First-principles data

Sr₂La₂CoW₂O₁₂ (space group R3̄m) | HSE06 | calculated E_g^dir 3.15 eV | calculated band gap with SOC 2.90 eV
Li3Nd3Sb4 (space group I-43d) | HSE06 (remark: 4f levels left out) | calculated E_g^dir 0.58 eV
Sr₂UZrO₆ (space group P2₁/c) | HSE06 | calculated E_g^dir 2.82 eV
orthorhombic erbium pentaphosphate | HSE06 (remark: 4f levels left out) | calculated E_g^dir 7.66 eV